Calculated properties

Q: What does r2SCAN shifted to the HSE06 gap give for orthorhombic CuMg₂F₆ (Cmce)?
A: The photon energy at which the direct absorption coefficient reaches 1 μm⁻¹ is 7.35 eV, the calculated blueshift of the absorption onset from the bandgap is 1.88 eV, the photon energy at which the direct absorption coefficient reaches 10 μm⁻¹ is 7.76 eV, the absorption coefficient at 589 nm from direct transitions is 0.00 per μm and the photovoltaic efficiency limit of a 0.5 μm film from direct optical transitions is 0.0 %.

Q: What does r2SCAN meta-GGA give for monoclinic TiAu₈Zn₂ (C2/m)?
A: The Fermi-level DOS including spin-orbit effects is 0.40 per eV per atom.

Task: estimate the HSE06 hybrid DFT result for orthorhombic LaMgH₅ (Cmcm).
Answer: calculated bandgap 2.43 eV

Q: What does r2SCAN+rVV10 give for CsKPdBr4 (Pmmm)?
A: The bulk-to-shear modulus ratio is 1.83, the longitudinal elastic wave velocity (v_l) is 2.44 km/s, the speed of sound (transverse waves) is 1.37 km/s, the average speed of sound is 1.53 km/s, the θ_D is 137 K and the amorphous limit of the lattice thermal conductivity is 0.26 W/m-K.

Task: estimate the r2SCAN meta-GGA result for Y2NiIr4Ga3 (P-4m2).
Answer: Ir–Ga nearest-neighbor distance 2.43 Å, Ni–Ir nearest-neighbor distance 2.48 Å and Y–Ir nearest-neighbor distance 3.13 Å

Q: What does PET-OMAD-S (machine-learned potential) give for CsNa2LaI6 (R3)?
A: The volume per atom is 43.6 Å³ per atom.

Q: What does PBEsol+DMFT give for orthorhombic CoRhFeGa (Pmmm)?
A: The largest long-lived d-shell local moment in the paramagnetic state is 2.705 μ_B and the largest instantaneous d-shell magnetic moment is 2.879 μ_B.

Q: What does r2SCAN meta-GGA give for monoclinic Zr₈Co₂Ru (C2/m)?
A: The electron population outside the atomic regions per formula unit is 0.06.